Calculations on a vacant O site in La2SiO4Se (Pbcm) (8e Wyckoff site, (x, y, z) = (0.23, 0.58, 0.03)) with r2SCAN with HSE06 band edges yield a (+2/0) transition level above the valence band of 0.82 eV, a (+2/0) transition level below the conduction band of 2.93 eV, a (0/-1) acceptor level above the valence band of 3.12 eV, a (0/-1) acceptor level below the conduction band of 0.64 eV, a (-1/-2) double acceptor level above the valence band of 3.25 eV and a (-1/-2) double acceptor level below the conduction band of 0.50 eV.

With r2SCAN with HSE06 band edges, we obtain for a vacant Si site in kesterite ZnAg2SiSe4 (remark: further charges may be stable) a (+2/+1) double donor level above the valence band of 0.56 eV, a (+2/+1) double donor level below the conduction band of 1.41 eV, a (+1/0) donor level above the valence band of 0.63 eV, a (+1/0) donor level below the conduction band of 1.34 eV, a (0/-1) acceptor level above the valence band of 1.21 eV and a (0/-1) acceptor level below the conduction band of 0.76 eV.

With r2SCAN+rVV10 with HSE06 band edges, we obtain for a Sb-on-Ge substitution in GeSeS (P21/c) a (+1/0) donor level above the valence band of 1.13 eV, a (+1/0) donor level below the conduction band of 1.48 eV, a (0/-1) acceptor level above the valence band of 1.46 eV and a (0/-1) acceptor level below the conduction band of 1.15 eV.

With PBE0, we obtain for Si on Al's site next to Ti on Al's site in α-Al2O3 (R-3c) a (+2/+1) double donor level above the valence band of 3.97 eV, a (+1/0) donor level above the valence band of 6.19 eV, a (0/-1) acceptor level above the valence band of 7.53 eV, a (-1/-2) double acceptor level above the valence band of 7.66 eV, a (-2/-3) triple acceptor level above the valence band of 8.43 eV and a (-3/-4) transition level above the valence band of 8.45 eV.

With r2SCAN+rVV10 with HSE06 band edges, we obtain for a C-on-O substitution in ε-molybdic anhydride (2e Wyckoff site, (x, y, z) = (0.23, 0.25, 0.45)) a (+4/+3) transition level above the valence band of 1.46 eV and a (+4/+3) transition level below the conduction band of 1.82 eV.

With r2SCAN with HSE06 band edges, we obtain for Na on Lu's site in Na2LuMoO4(PO4) (Ibca) (remark: further charges may be stable) a (-1/-2) double acceptor level above the valence band of 2.33 eV and a (-1/-2) double acceptor level below the conduction band of 3.38 eV.

Calculations on interstitial H in Mg2SeS (R-3m) with HSE06 yield a (+1/-1) transition level above the valence band of 2.11 eV and a (+1/-1) transition level below the conduction band of 0.79 eV.

Calculations on Te vacancy in BaGeTeO6 (P-6c2) with DD-RSH-CAM yield a (-2/-4) transition level above the valence band of 5.95 eV and a (-2/-4) transition level below the conduction band of 1.02 eV.